Crystal & Symmetry & Method & Remark & Result \\
\hline
BaNi2Al & P21/m & r2SCAN meta-GGA & - & magnetic moment 0.00 μB per formula unit \\
GdCo₂Ge₂ & I4/mmm, No. 139 & PBEsol+SOC & not the ground state & magnetic moment 7.04 μB per formula unit \\
YB$_2$C$_2$ & P4/mbm & r2SCAN meta-GGA & - & magnetic moment 0.00 μB/formula unit \\
CeAg₃Cl₈ & R3̄m, No. 166 & r²SCAN+rVV10 & - & total magnetic moment per formula unit 1.00 μB \\
Th$_2$AcN$_3$ & Immm & DFT (PBEsol) & - & total moment μ$_{tot}$ 0.00 μB per formula unit \\
C$_{34}$H$_{32}$CoN$_6$O$_6$ & P$\bar{1}$ & r²SCAN+rVV10 & - & total spin moment per formula unit 3.00 μB \\
Mn$_2$TaB & Fm$\bar{3}$m & r2SCAN meta-GGA & - & net magnetic moment 2.0 μB per formula unit \\
Sr$_2$C$_{13}$O$_2$ & P321 & r²SCAN+rVV10 & - & net magnetic moment 0.00 μB/formula unit \\
In2Si2O7 & C2/m & r²SCANh & - & magnetic moment 0.00 μB per formula unit \\
OsGdH$_8$ & I4mm & r2SCAN meta-GGA & - & total spin moment 0.00 μB per formula unit \\
Al$_3$Fe$_2$Ca & P4/mmm & MS2 & another spin order may be lower & net magnetic moment per f.u. 4.15 μB \\
TaHf$_3$N & Pm$\bar{3}$m & r2SCAN meta-GGA & - & magnetic moment 0.00 μB/formula unit \\
V$_3$NbO$_8$ & Amm2 & HSE06 hybrid DFT & - & total magnetic moment 4.00 μB/formula unit \\
LaSbTe & Pnma & r²SCAN+rVV10 & - & magnetic moment 0.00 μB per formula unit \\
Ga$_7$Ag$_8$SbO$_{16}$ & R$\bar{3}$m & HSE06 hybrid DFT & - & total magnetic moment per formula unit 0.00 μB \\
Tl2Pt3S4 & Fmmm & r²SCAN+rVV10 & - & total moment μ$_{tot}$ 0.00 μB per formula unit \\
WMnNi2 & I4/mmm & r2SCAN meta-GGA & - & total spin moment per formula unit 2.22 μB \\
ThGaBaRbTe$_5$ & Cmc2$_1$ & r²SCAN+rVV10 & - & magnetic moment 0.00 μB per formula unit \\
LiGe$_2$SbO$_6$ & C2/c & r²SCAN+rVV10 & - & net magnetic moment 0.00 μB/formula unit \\
SnLa$_3$Si & Cmmm & r²SCAN+rVV10 & - & magnetic moment 0.00 μB/formula unit \\
Sr2RuH6 & Fm-3m & r2SCAN meta-GGA & - & magnetic moment 0.00 μB/formula unit \\
In$_5$Pt$_2$K & Immm & r2SCAN meta-GGA & - & total spin moment 0.00 μB/formula unit \\
PdCaSi$_3$ & I4mm & r2SCAN meta-GGA & - & total magnetic moment 0.00 μB/formula unit \\
Gd(NO3)(OH)2 & P21 & r²SCAN+rVV10 & - & total magnetic moment per formula unit 0.00 μB \\